Simulation summary

formula & symmetry & expt. & theory & remark & result \\
\hline
Rb$_{2}$TcBrCl$_{5}$ & I4mm, tetragonal & - & r2SCAN+rVV10 & - & energy above the convex hull 4 meV atom⁻¹; E$_{coh}$ 3.49 eV/atom; volumetric mass density 3.52 g/cm^3 \\
BaSrHgAs$_{2}$ & Cmc2$_{1}$, orthorhombic & - & r2SCAN+rVV10 & - & energy above the convex hull 0.0 meV atom⁻¹; E$_{coh}$ 3.32 eV/atom; volumetric mass density 6.39 g/cm^3; energy of formation including the spin-orbit interaction -1.123 eV/atom \\
K3Sb(NO3)3F3 & Cmc21 & - & r²SCAN & - & energy above the convex hull 52 meV atom⁻¹; E$_{coh}$ 3.88 eV/atom; volumetric mass density 2.81 g/cm^3; energy of formation including the spin-orbit interaction -1.365 eV/atom \\
tungsten trioxide & Pm, monoclinic & WO3 (P21/c): cohesive energy 2439.8 kJ/mol (enthalpy of atomisation at 298.15 K), density 7.16 g/cm³ (specific gravity); WO3 (monoclinic, P21/c): formation enthalpy -842.7 kJ/mol (298 K) & r²SCAN & - & energy above the convex hull 59 meV atom⁻¹; E$_{coh}$ 6.38 eV/atom; volumetric mass density 6.09 g/cm^3; energy of formation including the spin-orbit interaction -2.240 eV/atom \\
Ag3ZnF8 & Cm & - & r²SCAN & - & energy above the convex hull 94 meV atom⁻¹; E$_{coh}$ 2.98 eV/atom; volumetric mass density 4.57 g/cm^3 \\
FrLiSnF6 & P312 & - & r²SCAN & - & energy above the convex hull 30 meV atom⁻¹; volumetric mass density 4.54 g/cm^3; energy of formation including the spin-orbit interaction -2.950 eV/atom \\
FrLaZnSe$_{3}$ & Cmcm, orthorhombic & - & r2SCAN+rVV10 & - & energy above the convex hull 0.0 meV atom⁻¹; volumetric mass density 5.57 g/cm^3; energy of formation including the spin-orbit interaction -1.655 eV/atom \\
AgRuF$_{6}$ & R-3, rhombohedral & - & r²SCAN & - & energy above the convex hull 0.0 meV atom⁻¹; E$_{coh}$ 3.65 eV/atom; volumetric mass density 4.57 g/cm^3 \\
Na3LiZr2Se6 & C2/m & - & r²SCAN & - & energy above the convex hull 0.0 meV atom⁻¹; E$_{coh}$ 4.16 eV/atom; volumetric mass density 4.37 g/cm^3 \\
PbV$_{2}$(P$_{2}$O$_{7}$)$_{2}$ & P-1, triclinic & - & r2SCAN+U & - & energy above the convex hull 0.0 meV atom⁻¹; volumetric mass density 4.17 g/cm^3; energy of formation including the spin-orbit interaction -2.458 eV/atom \\
Tl$_{2}$CaInCl$_{5}$ & Cmc2$_{1}$, orthorhombic & - & r2SCAN+rVV10 & - & energy above the convex hull 84 meV atom⁻¹; E$_{coh}$ 3.43 eV/atom; volumetric mass density 4.19 g/cm^3; energy of formation including the spin-orbit interaction -1.596 eV/atom \\
Pm2O3 & Ia-3 & density 6.765 g/cm³ (cubic) & r²SCAN & 4f levels left out & energy above the convex hull 0.0 meV atom⁻¹; volumetric mass density 6.68 g/cm^3 \\
CsRb$_{2}$AlS$_{3}$ & C2/m, monoclinic & - & r2SCAN+rVV10 & - & energy above the convex hull 0.0 meV atom⁻¹; E$_{coh}$ 3.70 eV/atom; volumetric mass density 3.22 g/cm^3 \\
V$_{2}$O$_{3}$(OH) & Pm, monoclinic & - & r2SCAN+U & - & energy above the convex hull 30 meV atom⁻¹; volumetric mass density 4.36 g/cm^3 \\
GdTeI & Pmmn & - & r2SCAN+rVV10 & - & energy above the convex hull 6 meV atom⁻¹; E$_{coh}$ 4.37 eV/atom; volumetric mass density 5.86 g/cm^3; energy of formation including the spin-orbit interaction -1.606 eV/atom \\
CuMo$_{3}$O$_{10}$·H$_{2}$O & Pnma, orthorhombic & - & r²SCAN & - & energy above the convex hull 35 meV atom⁻¹; E$_{coh}$ 5.04 eV/atom; volumetric mass density 4.22 g/cm^3 \\
GdMnTeO6 & C2/c & - & r2SCAN+U & - & energy above the convex hull 0.0 meV atom⁻¹; volumetric mass density 6.31 g/cm^3; energy of formation including the spin-orbit interaction -2.239 eV/atom \\
ErBiCl6 & C2 & - & r2SCAN+rVV10 & 4f levels left out & energy above the convex hull 18 meV atom⁻¹; volumetric mass density 4.08 g/cm^3; energy of formation including the spin-orbit interaction -1.897 eV/atom \\
Ba3ThSe7 & Imm2 & - & r2SCAN+rVV10 & - & energy above the convex hull 0.0 meV atom⁻¹; E$_{coh}$ 4.82 eV/atom; volumetric mass density 5.73 g/cm^3; energy of formation including the spin-orbit interaction -1.919 eV/atom \\
Na$_{2}$CuSi$_{4}$O$_{10}$ & P-1, triclinic & density 2.9 g/cm³ (litidionite type, triclinic, single crystal) & r²SCAN & - & energy above the convex hull 7 meV atom⁻¹; E$_{coh}$ 5.72 eV/atom; volumetric mass density 2.97 g/cm^3 \\
Rb$_{2}$UIBr$_{5}$ & Cm, monoclinic & - & r2SCAN+U & - & energy above the convex hull 8 meV atom⁻¹; volumetric mass density 4.32 g/cm^3 \\
MgMnV$_{4}$O$_{12}$ & P1, triclinic & - & r2SCAN+U & - & energy above the convex hull 77 meV atom⁻¹; volumetric mass density 4.10 g/cm^3 \\
NdEr3S6 & P21/m & - & r²SCAN & 4f levels left out & energy above the convex hull 0.0 meV atom⁻¹; volumetric mass density 6.01 g/cm^3 \\
Ba$_{2}$Ag(PO$_{4}$)$_{2}$ & C2/m, monoclinic & - & r²SCAN & - & energy above the convex hull 0.0 meV atom⁻¹; E$_{coh}$ 5.39 eV/atom; volumetric mass density 4.38 g/cm^3 \\